hybrid DFT (HSE06) predicts that monoclinic Rh1 S2 Te1 (C2/m, no. 12) (under biaxial strain of +2.4% in the (001) plane) (remark: without LO-TO splitting) has a highest Γ-point phonon frequency of 364 1/cm. DFT (r2SCAN) predicts that triclinic Ba9 C1 N10 Nb2 O1 (P-1, no. 2) has a formation enthalpy of -1.24 eV atom⁻¹. r2SCAN+rVV10 predicts that melt-quenched amorphous gallium-germanium-selenium (12 at.% Ga, 25 at.% Ge and 63 at.% Se) (remark: a learned potential made the glass) has an average BEC of Ga of 2.39 e, an average BEC of Ge of 2.38 e and an average BEC of Se of -1.41 e. DFT (r2SCAN) predicts that tetragonal Fe1 Ni1 P1 (P4/nmm, no. 129) has a CIE L* of 78, an a* (CIELAB colour) of 3, a b* of 2 and a chroma (C*ab) of 3. DFT (r2SCAN) predicts that tetragonal Co2 Ru1 V1 (P4/mmm, no. 123) (remark: without LO-TO splitting) has a highest Γ-point phonon frequency of 248 1/cm. PBEsol+DMFT gives hexagonal Ni1 Ru3 (P63/mmc, no. 194) (under an applied pressure of 8 GPa) a largest paramagnetic-state d-shell local moment at long times of 0.148 Bohr magnetons, a max. d-shell μ_inst of 1.573 Bohr magnetons and a quasiparticle mass renormalization of 1.298. DFT (PBEsol) gives hexagonal Al1 La1 O1 Si1 (P63mc, no. 186) (under an applied pressure of 2.5 GPa) a directional harmonic mean hole mass ⟨1/mh*⟩⁻¹ of 0.768 m_e. DFT (r2SCAN) predicts that hexagonal Mn1 Te2 Ti6 (P-62m, no. 189) has a magnetic moment per atom of 0.31 Bohr magnetons per atom. DFT (r2SCAN) gives La2Rh2Ir3B4 (Fmmm) an Ir–B nearest-neighbor distance of 2.13 Å, a Rh–B nearest-neighbor distance of 2.22 Å and a La–B nearest-neighbor distance of 3.04 Å. DFT (r2SCAN) gives hexagonal Mg1 Ni2 (P63/mmc, no. 194) a bare plasma frequency ωpl of 4.06 eV, a root-mean-square Fermi velocity of 2.59 ×10⁵ m/s, a ρ·λ of 10.8 ×10⁻¹⁶ Ω m², a minimum plasma frequency of 3.54 eV, a max. plasma freq. of 4.30 eV and a resistivity–mean free path product along the best axis of 9.70 ×10⁻¹⁶ Ω m². r2SCAN+rVV10 predicts that triclinic Cd1 H1 K2 S4 Sb1 (P-1, no. 2) has an average frequency weighted by the K partial VDOS of 104 1/cm, an average frequency weighted by the Cd partial VDOS of 100 1/cm, an average frequency weighted by the Sb partial VDOS of 125 1/cm, an average frequency weighted by the H partial VDOS of 1137 1/cm and an average frequency weighted by the S partial VDOS of 202 1/cm. DFT (r2SCAN) predicts that monoclinic K4 O5 Se2 V2 (C2/m, no. 12) has a V–O nearest-neighbor distance of 1.66 Å, a V–Se nearest-neighbor distance of 2.30 Å and a K–O nearest-neighbor distance of 2.69 Å.